First-principles data

formula; theory; static birefringence Δn (HSE06, IPA); zero-frequency refractive index n(0) from HSE06 bands in the IPA; measured
clinopyroxene CaMnSi2O6; HSE06 with independent particles, at long wavelengths; 0.033; 1.68; refractive index = 1.708 (johannsenite, at 589 nm, middle principal value)